[rev-vdW-DF2] TiNbAl6 [C2/m]: volume of the conventional unit cell (Z = 2) = 254.7 Å³